Calculations on GaAgP<sub>2</sub>S<sub>6</sub> [#5] with r²SCAN+rVV10 shifted to the HSE06 gap yield a calculated onset above band gap of 0.42 eV, an onset of direct absorption at 10 per μm of 3.72 eV, a direct absorption at 589 nm of 0.00 per μm and an efficiency of an ideal solar cell 0.5 μm thick by direct absorption of 11.0 %.
Calculations on SnNbS<sub>2</sub>Se<sub>2</sub> [#187] (at 2 GPa) with HSE06+D3(BJ) yield a lowest optical phonon at the zone centre (negative if imaginary) of 31.42 cm⁻¹.
With DFT-r2SCAN, we obtain for europium erbium sulfide (EuEr<sub>2</sub>S<sub>4</sub>) [#62] an electron density of states mass of 0.74 m_e, an effective density of conduction states at 300 K of 1.6e+19 per cm³, a distance to the next conduction band of its spin of 0.26 eV, a hole density of states mass of 40 m_e, an effective density of valence states at 300 K of 6.3e+21 per cm³ and a distance to the next valence band of its spin of 0.00 eV.
With DFT-HSE06, we obtain for interstitial F in amorphous Ge<sub>33.33</sub>O<sub>66.67</sub> (site-averaged, E<sub>F</sub> at the VBM, chemical potential referenced to molecular F<sub>2</sub>) (remark: this method failed its lab check; a learned potential made the glass) a formation energy (charge 0) of -0.34 eV and a formation energy (charge -1) of 1.48 eV.
Calculations on the O 1s core level of Sr3Ga4O9 [P-1] (reference: IrO2, in space group 136) with DFT-r2SCAN yield a binding energy from the valence band top of 528.23 eV, a binding energy shift of -1.77 eV, an initial state part of the shift of -3.73 eV and a screening part of the shift of 1.96 eV.
With HSE06+D3(BJ), we obtain for V<sub>8</sub>SeS<sub>3</sub> [#107] a volume of 13 Å³/atom.
With HSE06+BSE, we obtain for zinc blende beryllium sulphide (uniaxial [001] strain of -1%) (remark: doubtful: the k-points may have missed a band edge, or a crossing of bands) a binding energy of the lowest direct exciton of 0.406 eV.
Calculations on PdSiS [Pca21] with DFT-r2SCAN yield a calculated band gap of 0.6 eV.
Calculations on Ca5Ag2Bi [I4/mcm] with DFT-r2SCAN yield an elastic constant (C11) of 58.0 GPa, an elastic constant (C12) of 19.5 GPa, an elastic constant (C13) of 25.5 GPa, an elastic constant (C33) of 39.0 GPa, an elastic constant (C44) of 21.5 GPa and an elastic constant (C66) of 17.3 GPa.
Calculations on La<sub>2</sub>H<sub>4</sub>Br [#166] with r²SCAN+rVV10 yield a volume of 16 Å³/atom.
With r²SCAN+rVV10 and r²SCAN, we obtain for Ba<sub>2</sub>SeS<sub>6</sub> [#2] a strongest infrared line of 456 cm-1, a strongest infrared line's intensity of 191 km/mol, a total infrared intensity of 1146 km/mol and a highest polar longitudinal frequency of 478 cm-1.
Calculations on VSe<sub>2</sub> (vanadium diselenide) [#136] with DFT (LDA) (remark: without LO-TO splitting) yield a top optical phonon of 321 cm-1.